Simulation summary

At the r²SCAN level, Hf3RuAl3Ge2 [P-62m] shows a number of electrons in occupied 4s states per Ge atom of 1.2, a DOS-weighted average of E − E<sub>F</sub> over occupied Ge 4s states of -10.15 eV, a number of electrons in occupied 4p states per Ge atom of 3.1 and a DOS-weighted average of E − E<sub>F</sub> over occupied Ge 4p states of -4.24 eV.
According to r²SCAN, La2Pt3Ga4Al [P-4m2] has a number of electrons in occupied 4s states per Ga atom of 1.1, a DOS-weighted average of E − E<sub>F</sub> over occupied Ga 4s states of -6.76 eV, a number of electrons in occupied 4p states per Ga atom of 2.2, a DOS-weighted average of E − E<sub>F</sub> over occupied Ga 4p states of -3.10 eV, a number of electrons in occupied 3p states per Al atom of 2.1 and a DOS-weighted average of E − E<sub>F</sub> over occupied Al 3p states of -3.54 eV.
According to r2SCAN+rVV10, FeNbTe<sub>2</sub> [No. 14] has a number of electrons in occupied 5p states per Te atom of 4.3 and a DOS-weighted average of E − E<sub>F</sub> over occupied Te 5p states of -3.49 eV.
According to r2SCAN+rVV10, BaPtSb<sub>2</sub> [No. 63] has a number of electrons in occupied 5p states per Ba atom of 6.0, a DOS-weighted average of E − E<sub>F</sub> over occupied Ba 5p states of -13.82 eV, a number of electrons in occupied 5d states per Pt atom of 9.1, a DOS-weighted average of E − E<sub>F</sub> over occupied Pt 5d states of -3.69 eV, a number of electrons in occupied 5s states per Sb atom of 1.7 and a DOS-weighted average of E − E<sub>F</sub> over occupied Sb 5s states of -9.58 eV.
At the r²SCAN level, Ti<sub>8</sub>Ga<sub>4</sub>C<sub>3</sub>N [No. 164] shows a number of electrons in occupied 3d states per Ti atom of 2.8, a DOS-weighted average of E − E<sub>F</sub> over occupied Ti 3d states of -2.37 eV, a number of electrons in occupied 4s states per Ga atom of 1.2, a DOS-weighted average of E − E<sub>F</sub> over occupied Ga 4s states of -5.97 eV, a number of electrons in occupied 4p states per Ga atom of 2.3 and a DOS-weighted average of E − E<sub>F</sub> over occupied Ga 4p states of -2.58 eV.
At the r²SCAN level, RhRuNbO<sub>6</sub> [No. 163] shows a number of electrons in occupied 2p states per O atom of 4.8 and a DOS-weighted average of E − E<sub>F</sub> over occupied O 2p states of -4.69 eV.
According to r²SCAN, Ni<sub>6</sub>AlAs [No. 123] has a number of electrons in occupied 3d states per Ni atom of 8.9, a DOS-weighted average of E − E<sub>F</sub> over occupied Ni 3d states of -2.05 eV, a number of electrons in occupied 3p states per Al atom of 2.4, a DOS-weighted average of E − E<sub>F</sub> over occupied Al 3p states of -4.39 eV, a number of electrons in occupied 4s states per As atom of 1.7 and a DOS-weighted average of E − E<sub>F</sub> over occupied As 4s states of -12.65 eV.
According to r2SCAN+rVV10, CaSb<sub>3</sub>O<sub>4</sub>Br<sub>3</sub> [No. 107] has a number of electrons in occupied 5s states per Sb atom of 1.7, a barycentre of the filled part of the Sb 5s band referenced to the valence band edge E<sub>v</sub> of -7.24 eV, a number of electrons in occupied 5p states per Sb atom of 1.5, a barycentre of the filled part of the Sb 5p band referenced to the valence band edge E<sub>v</sub> of -4.56 eV, a number of electrons in occupied 2p states per O atom of 5.0 and a barycentre of the filled part of the O 2p band referenced to the valence band edge E<sub>v</sub> of -3.87 eV.
At the r2SCAN+U level, CsMo2O2(PO4)(P2O7) [P2/c] shows a number of electrons in occupied 5p states per Cs atom of 6.0, a barycentre of the filled part of the Cs 5p band referenced to the valence band edge E<sub>v</sub> of -7.01 eV, a number of electrons in occupied 4d states per Mo atom of 3.5, a barycentre of the filled part of the Mo 4d band referenced to the valence band edge E<sub>v</sub> of -4.56 eV, a number of electrons in occupied 3p states per P atom of 1.1 and a barycentre of the filled part of the P 3p band referenced to the valence band edge E<sub>v</sub> of -6.31 eV.
According to r2SCAN+rVV10, C<sub>12</sub>H<sub>28</sub>Cd<sub>3</sub>N<sub>30</sub>O<sub>2</sub> [No. 5] has a number of electrons in occupied 4d states per Cd atom of 10, a barycentre of the filled part of the Cd 4d band referenced to the valence band edge E<sub>v</sub> of -7.34 eV, a number of electrons in occupied 2p states per C atom of 2.0, a barycentre of the filled part of the C 2p band referenced to the valence band edge E<sub>v</sub> of -6.51 eV, a number of electrons in occupied 2p states per O atom of 5.1 and a barycentre of the filled part of the O 2p band referenced to the valence band edge E<sub>v</sub> of -5.78 eV.
At the r2SCAN+rVV10 level, Rb5NaBi2 [P63/mmc] shows a number of electrons in occupied 4p states per Rb atom of 6.0, a barycentre of the filled part of the Rb 4p band referenced to the valence band edge E<sub>v</sub> of -12.23 eV, a number of electrons in occupied 6s states per Bi atom of 1.8, a barycentre of the filled part of the Bi 6s band referenced to the valence band edge E<sub>v</sub> of -9.07 eV, a number of electrons in occupied 6p states per Bi atom of 4.6 and a barycentre of the filled part of the Bi 6p band referenced to the valence band edge E<sub>v</sub> of -0.39 eV.
At the r²SCAN level, Sr3PdSi2 [P21/c] shows a number of electrons in occupied 4d states per Pd atom of 9.5, a barycentre of the filled part of the Pd 4d band referenced to the valence band edge E<sub>v</sub> of -2.93 eV, a number of electrons in occupied 3p states per Si atom of 3.8 and a barycentre of the filled part of the Si 3p band referenced to the valence band edge E<sub>v</sub> of -1.76 eV.
At the r2SCAN+rVV10 level, InBr [No. 141] shows a number of electrons in occupied 5s states per In atom of 1.8, a barycentre of the filled part of the In 5s band referenced to the valence band edge E<sub>v</sub> of -3.45 eV, a number of electrons in occupied 5p states per In atom of 1.0, a number of electrons in occupied 4p states per Br atom of 5.3 and a barycentre of the filled part of the Br 4p band referenced to the valence band edge E<sub>v</sub> of -3.41 eV.
According to r²SCAN, CsTlBe<sub>2</sub>F<sub>8</sub> [No. 12] has a number of electrons in occupied 2p states per F atom of 5.6 and a barycentre of the filled part of the F 2p band referenced to the valence band edge E<sub>v</sub> of -1.80 eV.
At the r2SCAN+rVV10 level, CoFeSe<sub>2</sub> [No. 115] shows a number of electrons in occupied 3d states per Co atom of 7.7, a barycentre of the filled part of the Co 3d band referenced to the valence band edge E<sub>v</sub> of -2.44 eV, a number of electrons in occupied 3d states per Fe atom of 6.5, a barycentre of the filled part of the Fe 3d band referenced to the valence band edge E<sub>v</sub> of -3.49 eV, a number of electrons in occupied 4p states per Se atom of 4.6 and a barycentre of the filled part of the Se 4p band referenced to the valence band edge E<sub>v</sub> of -3.74 eV.
According to r²SCAN, NiAuIn<sub>4</sub> [No. 123] has a number of electrons in occupied 3d states per Ni atom of 8.9, a DOS-weighted average of E − E<sub>F</sub> over occupied Ni 3d states of -1.77 eV, a number of electrons in occupied 5d states per Au atom of 9.5, a DOS-weighted average of E − E<sub>F</sub> over occupied Au 5d states of -5.36 eV, a number of electrons in occupied 5s states per In atom of 1.1 and a DOS-weighted average of E − E<sub>F</sub> over occupied In 5s states of -5.76 eV.